Calculated properties

Crystal	Space group	System	Theory	Result
SiSe2	P21/c	interstitial Si	r²SCAN+rVV10 with HSE06 band edges	emission width at 300 K (electron capture at charge +1) 0.34 eV
CaBiFeO5	P21/c	-	r²SCAN+U	energy above hull 91 meV/atom; density 5.21 g/cm³; formation energy with spin-orbit coupling -1.728 eV/atom
C12H16I3KMnO15	P1	-	r²SCAN+U+rVV10	Curie Weiss temperature -0.054 K
Nb9WO25	C2	-	r²SCAN+U	bulk modulus 162 GPa